Simulation summary

With PBEsol, we obtain for InGa3N3As (space group Cm) a cell volume per atom of 14.9 A^3/atom. With r2SCAN+rVV10, we obtain for NiAs2S4 (space group C2/m) a cell volume per atom of 20.9 A^3/atom.